Simulation summary

compound, symmetry, experiment, functional, remark, result
Rb₂GeS₃, C2/m, -, r2SCAN+rVV10, -, vib. entropy (50 K) 43.2 J/(mol K); vib. entropy (100 K) 99.6 J/(mol K); vib. entropy (200 K) 178.8 J/(mol K); vib. entropy (298 K) 232.8 J/(mol K); vib. entropy (600 K) 333.0 J/(mol K); vib. entropy (1000 K) 408.6 J/(mol K)
NbWB, Cmcm, -, PBEsol+DMFT, -, Sommerfeld coefficient γ 2.481 mJ/(mol K²)
Ba₂PuRuO₆, Fm3̄m, -, r²SCAN, -, formation energy relative to the convex hull 1 meV atom⁻¹; atomization energy per atom 5.77 eV/atom; DOS(E_F) 0.17 per eV per atom; band value of the electronic specific heat coefficient 4.1 mJ/(mol K²); calculated density 8.14 g/cc; formation energy E_f calculated with spin–orbit coupling (SOC) -2.723 eV/atom
Be2Si2As3P, C2, -, r²SCAN, -, vib. entropy (50 K) 9.6 J/(mol K); vib. entropy (100 K) 40.8 J/(mol K); vib. entropy (200 K) 108.8 J/(mol K); vib. entropy (298 K) 166.4 J/(mol K); vib. entropy (600 K) 289.6 J/(mol K); vib. entropy (1000 K) 388.0 J/(mol K)
Tl₂TeI₆, P2₁/c, -, r2SCAN+rVV10, -, vib. entropy (50 K) 156.6 J/(mol K); vib. entropy (100 K) 286.2 J/(mol K); vib. entropy (200 K) 433.8 J/(mol K); vib. entropy (298 K) 522.0 J/(mol K); vib. entropy (600 K) 678.6 J/(mol K); vib. entropy (1000 K) 792.9 J/(mol K)
Ti₂Fe₂Ni₂GaAl, P4̄m2, -, r²SCAN, -, formation energy relative to the convex hull 27 meV atom⁻¹; atomization energy per atom 4.75 eV/atom; DOS(E_F) 0.42 per eV per atom; band value of the electronic specific heat coefficient 7.84 mJ/(mol K²); calculated density 7.00 g/cc
tetragonal MoO₂, -, "MoO2 (P21/c): density 6470 kg/m³, or 6.47 g/cm³ (298 K)", r2SCAN+U, -, formation energy relative to the convex hull 0.0 meV atom⁻¹; DOS(E_F) 0.10 per eV per atom; band value of the electronic specific heat coefficient 0.69 mJ/(mol K²); calculated density 6.13 g/cc
amorphous Si59Al30Zr11 oxynitride with 34% N, -, -, r2SCAN+rVV10, a learned potential made the glass, phonon entropy S_ph (T = 300 K) 1.56 k_B per atom; E_ZPE 98.9 meV atom⁻¹
CuMnI₄, I4̄, -, r2SCAN+U+rVV10, -, formation energy relative to the convex hull 75 meV atom⁻¹; DOS(E_F) 0.63 per eV per atom; band value of the electronic specific heat coefficient 8.94 mJ/(mol K²); calculated density 4.93 g/cc; formation energy E_f calculated with spin–orbit coupling (SOC) -0.430 eV/atom
NaCl-type InSe, -, InSe (phase not stated): density 5.55 g/cm³, r²SCAN, -, formation energy relative to the convex hull 134 meV atom⁻¹; atomization energy per atom 3.01 eV/atom; DOS(E_F) 0.51 per eV per atom; band value of the electronic specific heat coefficient 2.40 mJ/(mol K²); calculated density 6.39 g/cc
kagome Fe3Sn2, R-3m, -, r²SCAN, -, constant-volume heat capacity at 50 K 37.0 J/(mol K); constant-volume heat capacity at 100 K 82.0 J/(mol K); constant-volume heat capacity at 200 K 111.0 J/(mol K); constant-volume heat capacity at 298 K 118.0 J/(mol K); constant-volume heat capacity at 600 K 123.0 J/(mol K); constant-volume heat capacity at 1000 K 124.0 J/(mol K)
Ni₈Pt₆Cu, P1̄, -, r²SCAN, -, formation energy relative to the convex hull 31 meV atom⁻¹; atomization energy per atom 5.10 eV/atom; DOS(E_F) 0.92 per eV per atom; band value of the electronic specific heat coefficient 32.5 mJ/(mol K²); calculated density 14.83 g/cc; formation energy E_f calculated with spin–orbit coupling (SOC) -0.086 eV/atom